- HfTiGe₄ [Amm2, #38], -2.4% equibiaxial strain in (001): r2SCAN d_max from Ti to its first coordination shell 3.016 Å, ε⊥ (normal to the (001) plane) 1.926 %
- HfTi₂N₃ [C2/m, #12], -0.5% equibiaxial strain in (010): r2SCAN d_max from Ti to its first coordination shell 2.260 Å, ε⊥ (normal to the (010) plane) 0.209 %